First-principles data

[r²SCAN] GaPO4 (R-3) (remark: has imaginary modes): wavenumber of the most imaginary phonon mode = -31 cm⁻¹, ω_max = 1275 cm⁻¹, highest Γ-point LO phonon wavenumber = 1252 cm⁻¹
[r2SCAN+rVV10] AgGaTeS (I212121) (remark: has imaginary modes): wavenumber of the most imaginary phonon mode = -17 cm⁻¹, ω_max = 350 cm⁻¹, highest Γ-point LO phonon wavenumber = 350 cm⁻¹
[r2SCAN+rVV10] indium selenide (In2Se3) (P-3m1) (remark: has imaginary modes): wavenumber of the most imaginary phonon mode = -75 cm⁻¹
[r²SCAN] strontium platinum zirconium oxide (Sr2PtZrO6) (Fm-3m) (remark: has imaginary modes): wavenumber of the most imaginary phonon mode = -139 cm⁻¹, ω_max = 850 cm⁻¹
[r²SCAN] barium bismuth iridium oxide (Ba2BiIrO6) (P-1) (remark: has imaginary modes): wavenumber of the most imaginary phonon mode = -468 cm⁻¹
[r2SCAN+U] Ca2FeO3Cl (P4/nmm) (remark: has imaginary modes): wavenumber of the most imaginary phonon mode = -107 cm⁻¹, ω_max = 752 cm⁻¹, highest Γ-point LO phonon wavenumber = 747 cm⁻¹
[r2SCAN+U] cubic MnZrF6 (remark: has imaginary modes): wavenumber of the most imaginary phonon mode = -20 cm⁻¹, ω_max = 642 cm⁻¹
[r2SCAN+rVV10] Mo3Te4S2 (P3m1) (remark: has imaginary modes): wavenumber of the most imaginary phonon mode = -10 cm⁻¹
[r2SCAN+rVV10] aluminum selenide (Al2Se5) (C2/m) (remark: has imaginary modes): wavenumber of the most imaginary phonon mode = -60 cm⁻¹, ω_max = 467 cm⁻¹
[r²SCAN] Sr3V2O8 (R-3m) (remark: has imaginary modes): wavenumber of the most imaginary phonon mode = -67 cm⁻¹, ω_max = 973 cm⁻¹, highest Γ-point LO phonon wavenumber = 973 cm⁻¹
[r²SCAN] SrCa(SO4)2 (P-3m1) (remark: has imaginary modes): wavenumber of the most imaginary phonon mode = -52 cm⁻¹, ω_max = 1226 cm⁻¹, highest Γ-point LO phonon wavenumber = 1226 cm⁻¹
[r²SCAN] silver titanium fluoride (Ag3TiF8) (C222) (remark: has imaginary modes): wavenumber of the most imaginary phonon mode = -17 cm⁻¹
[r2SCAN+U] bismuth gallium chromium oxide (BiGaCrO5) (C2/c) (remark: has imaginary modes): wavenumber of the most imaginary phonon mode = -214 cm⁻¹
[r2SCAN+rVV10] BaYS2F (P4/mmm) (remark: has imaginary modes): wavenumber of the most imaginary phonon mode = -47 cm⁻¹, ω_max = 545 cm⁻¹, highest Γ-point LO phonon wavenumber = 518 cm⁻¹
[r2SCAN+U] potassium manganese oxide (K3MnO4) (I-42m) (remark: has imaginary modes): wavenumber of the most imaginary phonon mode = -78 cm⁻¹, ω_max = 820 cm⁻¹, highest Γ-point LO phonon wavenumber = 820 cm⁻¹
[r²SCAN] strontium silver iridium oxide (Sr2AgIrO6) (P-1) (remark: has imaginary modes): wavenumber of the most imaginary phonon mode = -42 cm⁻¹
[r²SCAN] Hf3SiO8 (I-42m) (remark: has imaginary modes): wavenumber of the most imaginary phonon mode = -18 cm⁻¹, ω_max = 929 cm⁻¹, highest Γ-point LO phonon wavenumber = 929 cm⁻¹
[r2SCAN+U] chromium titanium fluoride (CrTiF5) (C2/m) (remark: has imaginary modes): wavenumber of the most imaginary phonon mode = -51 cm⁻¹, ω_max = 713 cm⁻¹, highest Γ-point LO phonon wavenumber = 713 cm⁻¹
[r²SCAN] zirconium ruthenium telluride (Zr6RuTe2) (P-62m) (remark: has imaginary modes): wavenumber of the most imaginary phonon mode = -8 cm⁻¹, ω_max = 227 cm⁻¹
[r²SCAN] barium calcium oxide (Ba3CaO4) (Amm2) (remark: has imaginary modes): wavenumber of the most imaginary phonon mode = -156 cm⁻¹, ω_max = 458 cm⁻¹, highest Γ-point LO phonon wavenumber = 458 cm⁻¹
[r2SCAN+U] WP2O7 (Pa-3) (remark: has imaginary modes): wavenumber of the most imaginary phonon mode = -181 cm⁻¹, ω_max = 1311 cm⁻¹